DFT results

## GaAgTi (Amm2)
PBEsol results
modulus of rigidity (Hill average): 61.27 GPa
Young's modulus (Voigt–Reuss–Hill average): 158.6 GPa
Γ-point frequency of the computational cell's topmost phonon branch: 229.8 cm^-1
directionally averaged bare plasma frequency: 3.784 eV
⟨ρλ⟩ (orientational average): 11.56 10⁻¹⁶ Ω m²
Voigt-Reuss-Hill Poisson ratio ν_VRH: 0.294

## Pb2SrO2I2 (C2/m)
vdW-DF-cx results
modulus of rigidity (Hill average): 13.36 GPa
Young's modulus (Voigt–Reuss–Hill average): 34.23 GPa
Voigt-Reuss-Hill Poisson ratio ν_VRH: 0.282
longitudinal wave velocity of the polycrystalline aggregate: 2.577 km s⁻¹
shear sound speed (polycrystalline): 1.421 km s⁻¹

## Ni5Co4 (I4/mmm)
EAM (force field) results
modulus of rigidity (Hill average): 75.25 GPa
Young's modulus (Voigt–Reuss–Hill average): 198.1 GPa
elastic stiffness constant C11: 307.6 GPa
elastic stiffness constant C12: 78.82 GPa
elastic stiffness constant C13: 152.9 GPa
elastic stiffness constant C33: 233.0 GPa

## Ca3SrCl8 (Pm-3m)
PET-OMat-S (machine-learned potential) results
modulus of rigidity (Hill average): 11.75 GPa
Young's modulus (Voigt–Reuss–Hill average): 31.91 GPa
Γ-point frequency of the computational cell's topmost phonon branch: 219.3 cm^-1
Voigt-Reuss-Hill Poisson ratio ν_VRH: 0.358
longitudinal wave velocity of the polycrystalline aggregate: 4.543 km s⁻¹
shear sound speed (polycrystalline): 2.139 km s⁻¹